DFT results

With VASP and PySCF (embedded CASSCF), we obtain for Cr³⁺:Cs2NaScF6 a ⁴T2 absorption of 1.721 eV, a Stokes shift of ⁴T2 of 0.342 eV and an emission energy of 1.378 eV.